InZr6Mg (P4/mmm) by r²SCAN → heat of formation -0.1 eV per atom
VTiBa2S6 (P-3m1) by r²SCAN → Ba 5p orbital occupancy per atom 6.0, occupied Ba 5p band centre relative to the VBM -12.92 eV, Ti 3d orbital occupancy per atom 2.7, V 3d orbital occupancy per atom 3.6, occupied V 3d band centre relative to the VBM -3.06 eV, S 3p orbital occupancy per atom 4.9
KGaHfCl6 (P-31c) by r²SCAN+rVV10 → calculated spin-orbit-corrected direct band-gap energy 3.35 eV
Au6MnMg (C2/m) by r²SCAN → ρλ figure of merit along the worst transport axis 16.0 ×10⁻¹⁶ Ω m²
Al7Ga8ZnAg16Te32 (I-4) by r²SCAN+rVV10 → cell volume per atom 30 Å^3/atom
GaAu (11-20) (P63/mmc), slab thickness = 5.8 Å by HSE (remark: doubtful: it includes the strain energy of another functional's geometry) → surface energy 0.8 J/m²
Th3As4 (I-43d) by r²SCAN+rVV10 and r²SCAN → longitudinal e_max 0.47 C m⁻², longitudinal piezoelectric d constant maximised over direction 4.3 pC/N, maximum shear piezoelectric response d_shear 7.5 pC/N, unsigned hydrostatic piezo coefficient d_h 0.0 pC/N, maximum longitudinal g coefficient 14.4 mV m/N, highest thickness coupling coefficient k_t² 0.4 %
MoTlRbS4 (Cmcm) by r²SCAN+rVV10 → S 3p orbital occupancy per atom 4.5, occupied S 3p band centre relative to the VBM -2.32 eV